With r2SCAN+rVV10 with HSE06 band edges, we obtain for a cubic HfRu(100)/orthorhombic AgCu$_{2}$PS$_{4}$(110) Schottky contact (remark: this method failed a lab check: a barrier's change between two metals on one substrate) an electron injection barrier of 1.50 eV and a hole injection barrier of 0.999 eV.

Calculations on the Bi(01$\bar{1}$2)–1L-ZrNCl interface with r2SCAN+rVV10 with HSE06 band edges (remark: this method failed a lab check: a barrier's change between two contacts, against spectra) yield an electron injection barrier of 0.198 eV and a hole injection barrier of 2.683 eV.

Calculations on WSi2 on F-terminated diamond(111) with r2SCAN with HSE06 band edges (remark: this method failed its lab check) yield an electron injection barrier of 0.95 eV and a hole injection barrier of 4.35 eV.

Calculations on a cubic Pd$_{3}$Sn(100)/tetragonal InGaAs$_{2}$(100) [zincblende (110)] Schottky contact with r2SCAN+rVV10 with HSE06 band edges (remark: this method failed a lab check: a barrier's change between two metals on one substrate) yield an electron injection barrier of -0.0389 eV and a hole injection barrier of 0.598 eV.

With r2SCAN+rVV10 with HSE06 band edges, we obtain for a cubic YSb(100)/tetragonal Ba$_{2}$PbO$_{4}$(001) Schottky contact (remark: this method failed a lab check: a barrier's change between two metals on one substrate) an electron injection barrier of -0.03 eV and a hole injection barrier of 2.44 eV.

Calculations on N_Si at the CoSi$_{2}$(110)/Si(110) interface (1.59×10¹⁴ per cm²) with HSE06 (remark: another sort of site lies lower; a lone dopant may differ; an idealized interface; the same calculation in r2SCAN failed its lab check) yield a Φ$_{Bn}$ of 0.54 eV and a p-type Schottky barrier height of 0.61 eV.

Calculations on a tetragonal NbAs(001)/cubic LiZnP(110) Schottky contact with r2SCAN+rVV10 with HSE06 band edges (remark: this method failed a lab check: a barrier's change between two metals on one substrate) yield an electron injection barrier of 0.96 eV and a hole injection barrier of 0.90 eV.

Calculations on an orthorhombic Ga(111)/hexagonal WS$_{2}$(0001) Schottky contact with r2SCAN+rVV10 with HSE06 band edges (remark: this method failed a lab check: a barrier's change between two metals on one substrate) yield an electron injection barrier of 0.42 eV and a hole injection barrier of 1.08 eV.

Calculations on Cu(111) deposited on Ca-terminated orthorhombic perovskite-structured CaZrO$_{3}$(010) with r2SCAN+rVV10 with HSE06 band edges yield an electron injection barrier of 2.23 eV.

With r2SCAN+rVV10 with HSE06 band edges, we obtain for Fm-3m Ag(100) on P63mc CdSe(10-10), fit 4 (remark: this method failed a lab check: a barrier's change between two metals on one substrate) an electron injection barrier of 0.115 eV and a hole injection barrier of 1.34 eV. As measured, Ag on CdSe has a Schottky barrier for electrons of 0.43 eV (300 K, n-type, highest reported value).

Calculations on LaPd5 on AlGaN2(10-10) with r2SCAN with HSE06 band edges (remark: this method failed its lab check) yield an electron injection barrier of 2.16 eV and a hole injection barrier of 2.03 eV.

With r2SCAN with HSE06 band edges, we obtain for Ti$_{2}$N on an AlGaN$_{2}$(0001) substrate (remark: this method failed its lab check) an electron injection barrier of 1.17 eV and a hole injection barrier of 3.02 eV.

With r2SCAN with HSE06 band edges, we obtain for Pd on ZnTe(110) (remark: this method failed a lab check: a barrier's change between two contacts on one III–V crystal; this method failed a lab check: a barrier's change between two nitrides or other such compounds on Si or Ge) an electron injection barrier of 1.28 eV and a hole injection barrier of 0.68 eV.

Calculations on a cubic Rh(110)/rhombohedral Ba$_{3}$V$_{2}$O$_{8}$(01$\bar{1}$2) Schottky contact with r2SCAN+rVV10 with HSE06 band edges (remark: this method failed a lab check: a barrier's change between two metals on one substrate) yield an electron injection barrier of 1.81 eV and a hole injection barrier of 3.54 eV.

Calculations on I4/mcm Ta2Ni(101) on I-42d CuInTe2(103) with r2SCAN+rVV10 with HSE06 band edges (remark: this method failed a lab check: a barrier's change between two metals on one substrate) yield an electron injection barrier of 0.51 eV and a hole injection barrier of 0.32 eV.

With r2SCAN with HSE06 band edges, we obtain for C$_{49}$-TiSi$_{2}$ on a Si(111) substrate, with Ga segregation (remark: this method failed its lab check) an electron injection barrier of 0.53 eV and a hole injection barrier of 0.59 eV.

With r2SCAN+rVV10 with HSE06 band edges, we obtain for Pd(001) deposited on thortveitite-structured Sc$_{2}$Si$_{2}$O$_{7}$(111) an electron injection barrier of 2.74 eV.

With r2SCAN+rVV10 with HSE06 band edges, we obtain for monolayer h-BN on Sn(101) an electron injection barrier of 2.738 eV and a hole injection barrier of 2.883 eV.

With r2SCAN+rVV10 with HSE06 band edges, we obtain for a cubic YIr$_{2}$(111)/cubic RuTe$_{2}$(111) Schottky contact (remark: this method failed a lab check: a barrier's change between two metals on one substrate) an electron injection barrier of -0.24 eV and a hole injection barrier of 0.94 eV.

Calculations on R-3m PdCoO2(01-12) on R-3m CuAlO2(01-12) with r2SCAN+rVV10 with HSE06 band edges (remark: this method failed a lab check: a barrier's change between two metals on one substrate) yield an electron injection barrier of 2.16 eV and a hole injection barrier of 1.34 eV.

Calculations on an orthorhombic Nb$_{3}$B$_{4}$(001)/orthorhombic YF$_{3}$(010) Schottky contact with r2SCAN+rVV10 with HSE06 band edges (remark: this method failed a lab check: a barrier's change between two metals on one substrate) yield an electron injection barrier of 2.77 eV and a hole injection barrier of 7.54 eV.

Calculations on the a-Mg$_{0.8}$Ga$_{0.2}$O$_{1.1}$/1L-WSe$_{2}$ insulator-semiconductor interface with r2SCAN with hybrid band edges (remark: a learned potential made the glass; this method failed its lab check) yield a ΔE$_{c}$ (Mg$_{0.8}$Ga$_{0.2}$O$_{1.1}$ minus WSe$_{2}$) of 1.534 eV and a ΔE$_{v}$ (barrier for holes from WSe$_{2}$ into Mg$_{0.8}$Ga$_{0.2}$O$_{1.1}$) of 2.04 eV.

With r2SCAN with HSE06 band edges, we obtain for LuSi on a Si(001) substrate, with Ga segregation (remark: this method failed its lab check) an electron injection barrier of 0.37 eV and a hole injection barrier of 0.74 eV.

Calculations on Na on an InAs(001) substrate with r2SCAN with HSE06 band edges (remark: this method failed a lab check: a barrier's change between two contacts on one III–V crystal; this method failed a lab check: a barrier's change between two nitrides or other such compounds on Si or Ge) yield an electron injection barrier of -0.882 eV and a hole injection barrier of 1.13 eV.

With r2SCAN+rVV10 with HSE06 band edges, we obtain for a hexagonal Yb$_{3}$Si$_{5}$(10$\bar{1}$0)/hexagonal CdS(10$\bar{1}$0) Schottky contact (remark: this method failed a lab check: a barrier's change between two metals on one substrate) an electron injection barrier of 0.909 eV and a hole injection barrier of 1.28 eV.

With r2SCAN+rVV10 with HSE06 band edges, we obtain for a hexagonal MoP(0001)/trigonal SiO$_{2}$(10$\bar{1}$0) Schottky contact (remark: this method failed a lab check: a barrier's change between two metals on one substrate) an electron injection barrier of 3.32 eV and a hole injection barrier of 4.55 eV.

Calculations on P63/mmc Ti2AlN(10-10) on Fm-3m CaTe(100) with r2SCAN+rVV10 with HSE06 band edges (remark: this method failed a lab check: a barrier's change between two metals on one substrate) yield an electron injection barrier of 0.39 eV and a hole injection barrier of 1.63 eV.

With r2SCAN+rVV10 with HSE06 band edges, we obtain for Ir(111) deposited on C(111) (diamond type) an electron injection barrier of 4.03 eV.

Calculations on a TaN(11$\bar{2}$0) (P$\bar{6}$2m)/cubic MgO(100) Schottky contact with r2SCAN+rVV10 with HSE06 band edges (remark: this method failed a lab check: a barrier's change between two metals on one substrate) yield an electron injection barrier of 4.56 eV and a hole injection barrier of 2.13 eV.

Calculations on PtBi2 on Ge(001) with r2SCAN with HSE06 band edges (remark: this method failed its lab check) yield an electron injection barrier of 0.52 eV and a hole injection barrier of 0.13 eV.

Calculations on a cubic Cu(111)/tetragonal AgGaS$_{2}$(110) Schottky contact, coincidence cell 4 with r2SCAN+rVV10 with HSE06 band edges (remark: this method failed a lab check: a barrier's change between two metals on one substrate) yield an electron injection barrier of 0.654 eV and a hole injection barrier of 1.62 eV.

With r2SCAN+rVV10 with HSE06 band edges, we obtain for a cubic MgAg(110)/cubic SrTiO$_{3}$(110) Schottky contact (remark: this method failed a lab check: a barrier's change between two metals on one substrate) an electron injection barrier of 0.07 eV and a hole injection barrier of 3.26 eV.